Simulation summary

[r2SCAN] F3 O1 Ru1 (space group P2₁2₁2₁), at a temperature of 300 K: lattice heat conductivity = 4.1 W/m-K, lattice thermal conductivity κ_l in the absence of isotopic disorder = 4.2 W/m-K, lattice thermal conductivity at a grain size of 100 nm = 3.0 W/m-K, lattice thermal diffusivity (D_lat) = 1.6 mm²/s, ρc_v = 2.65 MJ/(m³ K), heat-capacity-weighted anharmonic linewidth-to-frequency ratio in percent = 1.4
[HSE06] F6 Hg3 Mn1 S2 (space group P-3m1): calculated E_g = 4.27 eV